* tetragonal CeGdAs (No. 139): DFT (r2SCAN) Ce 5d projected DOS at the Fermi level (states/eV per Ce atom) 0.52, Ce 4f projected DOS at the Fermi level (states/eV per Ce atom) 1.86, Gd 5d projected DOS at the Fermi level (states/eV per Gd atom) 0.41, Gd 4f projected DOS at the Fermi level (states/eV per Gd atom) 0.027, As 4s projected DOS at the Fermi level (states/eV per As atom) 0.006, As 4p projected DOS at the Fermi level (states/eV per As atom) 0.048
* orthorhombic MnFeZn2 (No. 65): DFT (r2SCAN) Mn 3d projected DOS at the Fermi level (states/eV per Mn atom) 0.76, Fe 3d projected DOS at the Fermi level (states/eV per Fe atom) 0.83, Zn 3d projected DOS at the Fermi level (states/eV per Zn atom) 0.012
* monoclinic FePdSb6 (No. 12): DFT (r2SCAN) Fe 3d projected DOS at the Fermi level (states/eV per Fe atom) 0.004, Pd 4d projected DOS at the Fermi level (states/eV per Pd atom) 0.003, Sb 5s projected DOS at the Fermi level (states/eV per Sb atom) 0.001, Sb 5p projected DOS at the Fermi level (states/eV per Sb atom) 0.002
* orthorhombic Ca2Mn7P4 (No. 31): DFT (r2SCAN) Ca 3d projected DOS at the Fermi level (states/eV per Ca atom) 0.44, Mn 3d projected DOS at the Fermi level (states/eV per Mn atom) 0.89, P 3p projected DOS at the Fermi level (states/eV per P atom) 0.11
* La2Au2SnGe (P3m1): DFT (r2SCAN) Ge 4p projected DOS at the Fermi level (states/eV per Ge atom) 0.070
* orthorhombic BaMg4Ga (No. 51): DFT (r2SCAN) Ba 5d projected DOS at the Fermi level (states/eV per Ba atom) 0.82, Ga 4s projected DOS at the Fermi level (states/eV per Ga atom) 0.023, Ga 4p projected DOS at the Fermi level (states/eV per Ga atom) 0.39
* monoclinic ordered Y3CTe0.5Se1.5 (No. 12): DFT (r2SCAN) Y 4d projected DOS at the Fermi level (states/eV per Y atom) 0.63, C 2p projected DOS at the Fermi level (states/eV per C atom) 0.062, Te 5s projected DOS at the Fermi level (states/eV per Te atom) 0.006, Te 5p projected DOS at the Fermi level (states/eV per Te atom) 0.083, Se 4p projected DOS at the Fermi level (states/eV per Se atom) 0.055
* Hf3AlB4 (Pmmm): DFT (r2SCAN) Hf 5d projected DOS at the Fermi level (states/eV per Hf atom) 0.45, Al 3p projected DOS at the Fermi level (states/eV per Al atom) 0.17, B 2p projected DOS at the Fermi level (states/eV per B atom) 0.092